Within DFT-r2SCAN, ScY<sub>2</sub>Se<sub>3</sub> (Immm) is found to have a luminous transmittance T<sub>lum</sub> for a 10 nm thin film of 75 %, a spectral width of the hyperbolic regime of 0.00 eV and a ⟨ε<sub>2</sub>^inter⟩ (800–2500 nm) of 4.0.
V<sub>4</sub>KO<sub>10</sub> (Cmcm) was studied in r2SCAN+U, where its luminous transmittance T<sub>lum</sub> for a 10 nm thin film equals 88 %, its spectral width of the hyperbolic regime equals 0.34 eV and its ⟨ε<sub>2</sub>^inter⟩ (800–2500 nm) equals 1.7.